{"formula": "In₆TeO₁₂(10-11) surface", "sg": "R-3, rhombohedral", "case": "top layer InO₂, then In", "xc": "r²SCAN", "In surface-atom displacement along the outward normal, referenced to the slab center [angstrom]": -0.20}
{"formula": "U₂PN₂", "sg": "P-3m1, trigonal", "xc": "r²SCAN", "real permittivity ε′ at 633 nm": 15, "imaginary permittivity ε″ at 633 nm": 6.1}
{"formula": "Ca4Rh7Sb6", "sg": "Im-3m", "xc": "r²SCAN", "elastic stiffness C11 [GPa]": 184, "elastic stiffness C12 [GPa]": 70.2, "elastic stiffness C44 [GPa]": 70.6}
{"formula": "PbSnRh₄Fe₂", "sg": "Cmmm, orthorhombic", "xc": "PBEsol", "magnetization M [μB/atom]": 0.95}
{"formula": "SnGe₃", "sg": "P-4m2, tetragonal", "xc": "MN15-L", "average DOS within approximately ±0.2 eV of the Fermi level [states/eV per atom]": 0.017}
{"formula": "In₄MgCa₅(001) surface", "sg": "P4/mmm, tetragonal", "case": "top layer Mg, then Ca", "xc": "r²SCAN", "work function φ [eV]": 3.36}
{"formula": "ZnCdTe₂", "sg": "Cm, monoclinic", "case": "Cd self-interstitial", "xc": "r²SCAN+rVV10 with HSE06 band edges", "emission FWHM at room temperature for hole capture in charge state 0 [eV]": 0.25}
{"formula": "KInGa2I4", "sg": "P2/m", "xc": "r²SCAN+rVV10", "magnitude of C_Q(In) [MHz]": 13.5, "highest NQR transition frequency for In [MHz]": 2.24}
{"formula": "Zr2GeTe", "sg": "R3m", "xc": "r²SCAN", "number of electrons in occupied 5s states per Te atom": 1.7, "centroid of the occupied Te 5s PDOS (E_F = 0) [eV]": -12.62, "number of electrons in occupied 5p states per Te atom": 4.4, "centroid of the occupied Te 5p PDOS (E_F = 0) [eV]": -4.32}
{"formula": "Ca₂Ge(100) [Pnma] with a MgO(100) [Fm-3m] overlayer", "xc": "r²SCAN+rVV10 with HSE06 band edges", "band offset VBM(MgO) − VBM(Ca₂Ge) [eV]": -4.41, "band offset CBM(MgO) − CBM(Ca₂Ge) [eV]": 1.59}
{"formula": "Fe₄O₅", "sg": "Cmcm, orthorhombic", "xc": "r²SCAN+U with the gap of HSE06, with independent particles", "248 nm k value of the film": 1.02, "n (film, λ = 248 nm)": 2.20}
{"formula": "C₉H₁₆B₁₀N₂", "sg": "P-1, triclinic", "xc": "r²SCAN+rVV10", "mean Bader effective charge Q_B of C [e]": -0.24, "mean Bader effective charge Q_B of H [e]": -0.29, "mean Bader effective charge Q_B of B [e]": 0.97, "mean Bader effective charge Q_B of N [e]": -1.44}